First-principles data

At the HSE06 + spin-orbit coupling level, electrons in Ruddlesden–Popper Cs2SnI2Cl2 (I4/mmm) shows a thermopower at 300 K for a doping level of 1e+18 cm⁻³ of -431 μV/K, a thermopower at 300 K for a doping level of 1e+19 cm⁻³ of -234 μV/K and a thermopower at 300 K for a doping level of 1e+20 cm⁻³ of -64 μV/K.
At the HSE06 + spin-orbit coupling level, conduction electrons in Ca₂MgAs₂ (Cmc2₁) shows a thermopower at 300 K for a doping level of 1e+18 cm⁻³ of -401 μV/K, a thermopower at 300 K for a doping level of 1e+19 cm⁻³ of -211 μV/K, a thermopower at 300 K for a doping level of 1e+20 cm⁻³ of -67 μV/K and a thermopower at 300 K for a doping level of 1e+21 cm⁻³ of -31 μV/K.
At the HSE06 + spin-orbit coupling level, conduction electrons in CsGaHP₃O₁₀ (C2) shows a thermopower at 300 K for a doping level of 1e+18 cm⁻³ of -400 μV/K, a thermopower at 300 K for a doping level of 1e+19 cm⁻³ of -210 μV/K and a thermopower at 300 K for a doping level of 1e+20 cm⁻³ of -66 μV/K.
At the r2SCAN + spin-orbit coupling level, hole carriers in BiIn₃S₆ (P2₁/m) shows a thermopower at 300 K for a doping level of 1e+18 cm⁻³ of 603 μV/K, a thermopower at 300 K for a doping level of 1e+19 cm⁻³ of 404 μV/K and a thermopower at 300 K for a doping level of 1e+20 cm⁻³ of 207 μV/K.
At the HSE06 + spin-orbit coupling level, hole carriers in KAlMo₂O₈ (potassium aluminum molybdate) (P3̄m1) shows a thermopower at 300 K for a doping level of 1e+18 cm⁻³ of 664 μV/K, a thermopower at 300 K for a doping level of 1e+19 cm⁻³ of 466 μV/K, a thermopower at 300 K for a doping level of 1e+20 cm⁻³ of 270 μV/K and a thermopower at 300 K for a doping level of 1e+21 cm⁻³ of 109 μV/K.
At the r2SCAN + spin-orbit coupling level, hole carriers in La₂ZnO₄ (Pnma) shows a thermopower at 300 K for a doping level of 1e+18 cm⁻³ of 695 μV/K, a thermopower at 300 K for a doping level of 1e+19 cm⁻³ of 497 μV/K, a thermopower at 300 K for a doping level of 1e+20 cm⁻³ of 302 μV/K and a thermopower at 300 K for a doping level of 1e+21 cm⁻³ of 130 μV/K.
According to r2SCAN + spin-orbit coupling, hole carriers in Li₈N₂Te (I4₁md) has a thermopower at 300 K for a doping level of 1e+18 cm⁻³ of 629 μV/K, a thermopower at 300 K for a doping level of 1e+19 cm⁻³ of 432 μV/K, a thermopower at 300 K for a doping level of 1e+20 cm⁻³ of 244 μV/K and a thermopower at 300 K for a doping level of 1e+21 cm⁻³ of 103 μV/K.
According to r2SCAN + spin-orbit coupling, hole carriers in Mg(H₂PO₄)₂·4H₂O (P1̄) (remark: The holes are so heavy that they may hop rather than move in bands, which the calculation assumes) has a thermopower at 300 K for a doping level of 1e+18 cm⁻³ of 737 μV/K, a thermopower at 300 K for a doping level of 1e+19 cm⁻³ of 538 μV/K, a thermopower at 300 K for a doping level of 1e+20 cm⁻³ of 339 μV/K and a thermopower at 300 K for a doping level of 1e+21 cm⁻³ of 131 μV/K.
According to HSE06 + spin-orbit coupling, hole carriers in Sr₂CaP₂ (Cmc2₁) has a thermopower at 300 K for a doping level of 1e+18 cm⁻³ of 522 μV/K, a thermopower at 300 K for a doping level of 1e+19 cm⁻³ of 327 μV/K, a thermopower at 300 K for a doping level of 1e+20 cm⁻³ of 154 μV/K and a thermopower at 300 K for a doping level of 1e+21 cm⁻³ of 43 μV/K.
At the HSE06 + spin-orbit coupling level, holes in Na4TiO4 (P-1) (remark: The holes are so heavy that they may hop rather than move in bands, which the calculation assumes) shows a thermopower at 300 K for a doping level of 1e+18 cm⁻³ of 806 μV/K, a thermopower at 300 K for a doping level of 1e+19 cm⁻³ of 608 μV/K, a thermopower at 300 K for a doping level of 1e+20 cm⁻³ of 409 μV/K and a thermopower at 300 K for a doping level of 1e+21 cm⁻³ of 213 μV/K.
According to r2SCAN + spin-orbit coupling, electrons in Sr7Zr(BO3)6 (R-3) has a thermopower at 300 K for a doping level of 1e+18 cm⁻³ of -554 μV/K, a thermopower at 300 K for a doping level of 1e+19 cm⁻³ of -357 μV/K, a thermopower at 300 K for a doping level of 1e+20 cm⁻³ of -173 μV/K and a thermopower at 300 K for a doping level of 1e+21 cm⁻³ of -31 μV/K.
According to r2SCAN + spin-orbit coupling, conduction electrons in IrSbP (P2₁/c) (remark: The undoped crystal's own electrons and holes change the coefficient by 10 μV/K or more up to 10¹⁸ per cm³ at 900 K, and the second set's often at heavier doping and lower temperature too. Those values hang on the gap, and on giving electrons and holes the same relaxation time. r2SCAN usually makes a gap too narrow. HSE06 gives these bands a gap of 1.39 eV) has a thermopower at 300 K for a doping level of 1e+18 cm⁻³ of -612 μV/K, a thermopower at 300 K for a doping level of 1e+19 cm⁻³ of -415 μV/K, a thermopower at 300 K for a doping level of 1e+20 cm⁻³ of -225 μV/K and a thermopower at 300 K for a doping level of 1e+21 cm⁻³ of -95 μV/K.
At the HSE06 + spin-orbit coupling level, hole carriers in Rb₃OBr (Pm3̄m) shows a thermopower at 300 K for a doping level of 1e+18 cm⁻³ of 715 μV/K, a thermopower at 300 K for a doping level of 1e+19 cm⁻³ of 517 μV/K, a thermopower at 300 K for a doping level of 1e+20 cm⁻³ of 322 μV/K and a thermopower at 300 K for a doping level of 1e+21 cm⁻³ of 153 μV/K.
According to HSE06 + spin-orbit coupling, conduction electrons in BaAl₂Te₄ (P4/nbm) has a thermopower at 300 K for a doping level of 1e+18 cm⁻³ of -340 μV/K, a thermopower at 300 K for a doping level of 1e+19 cm⁻³ of -158 μV/K and a thermopower at 300 K for a doping level of 1e+20 cm⁻³ of -58 μV/K.
According to r2SCAN + spin-orbit coupling, hole carriers in K₂GeSe₃ (P1̄) has a thermopower at 300 K for a doping level of 1e+18 cm⁻³ of 699 μV/K, a thermopower at 300 K for a doping level of 1e+19 cm⁻³ of 501 μV/K, a thermopower at 300 K for a doping level of 1e+20 cm⁻³ of 304 μV/K and a thermopower at 300 K for a doping level of 1e+21 cm⁻³ of 121 μV/K.
According to r2SCAN + spin-orbit coupling, conduction electrons in calcite calcium carbonate (R3̄c) has a thermopower at 300 K for a doping level of 1e+18 cm⁻³ of -675 μV/K, a thermopower at 300 K for a doping level of 1e+19 cm⁻³ of -477 μV/K, a thermopower at 300 K for a doping level of 1e+20 cm⁻³ of -288 μV/K and a thermopower at 300 K for a doping level of 1e+21 cm⁻³ of -145 μV/K.